With HSE06 + spin-orbit coupling, we obtain for Si/Si0.8125Ge0.15625Sn0.03125 on Si(001) an electron barrier from the first layer into the second of 0.033 eV, a hole barrier from the first layer into the second of -0.297 eV, a calculated first layer's gap of 1.123 eV and a calculated second layer's gap of 0.858 eV.
Calculations on Si/Si0.1875Ge0.8125 on Si0.75Ge0.25(001) with HSE06 + spin-orbit coupling yield an electron barrier from the first layer into the second of 0.455 eV, a hole barrier from the first layer into the second of -0.725 eV, a calculated first layer's gap of 0.961 eV and a calculated second layer's gap of 0.692 eV.
Calculations on GaAsSb (37.5% Sb)/In₀.₂₅Al₀.₁₈₇₅Ga₀.₅₆₂₅As₀.₆₈₇₅Sb₀.₃₁₂₅, coherently strained to (001)-oriented InAs₀.₀₆₂₅P₀.₉₃₇₅ with HSE06 + spin-orbit coupling yield an electron barrier from the first layer into the second of 0.037 eV, a hole barrier from the first layer into the second of 0.161 eV, a calculated first layer's gap of 0.612 eV and a calculated second layer's gap of 0.809 eV.
Calculations on InAsP (75% P)/InAlAs (25% In), coherently strained to (001)-oriented InP with HSE06 + spin-orbit coupling yield an electron barrier from the first layer into the second of 0.636 eV, a hole barrier from the first layer into the second of 0.0233 eV, a calculated first layer's gap of 1.09 eV and a calculated second layer's gap of 1.75 eV.
Calculations on LaSc₀.₂₅In₀.₇₅O₃/La₀.₅Bi₀.₅LuO₃, coherently strained to (001)-oriented La₀.₅Bi₀.₅LuO₃ with a dielectric-dependent hybrid + spin-orbit coupling (remark: this method failed a lab check: barrier for electrons) yield an electron barrier from the first layer into the second of -0.714 eV.
With HSE06 + spin-orbit coupling, we obtain for CdMgS (6.25% Cd)/ZnSe, coherently strained to (110)-oriented ZnSe an electron barrier from the first layer into the second of -0.461 eV, a hole barrier from the first layer into the second of -1.480 eV, a calculated first layer's gap of 4.265 eV and a calculated second layer's gap of 2.323 eV.
With HSE06 + spin-orbit coupling, we obtain for In₀.₁₂₅Al₀.₀₆₂₅Ga₀.₈₁₂₅As/AlAs, coherently strained to (110)-oriented GaAs an electron barrier from the first layer into the second of 0.147 eV, a hole barrier from the first layer into the second of 0.615 eV, a calculated first layer's gap of 1.207 eV and a calculated second layer's gap of 1.969 eV.
Calculations on β-Ga₂O₃/β-(Al₀.₃₇₅Ga₀.₆₂₅)₂O₃, coherently strained to (2̄01)-oriented β-Al₀.₅Ga₁.₅O₃ with a dielectric-dependent hybrid + spin-orbit coupling yield an electron barrier from the first layer into the second of 0.592 eV, a calculated first layer's gap of 5.163 eV and a calculated second layer's gap of 5.886 eV.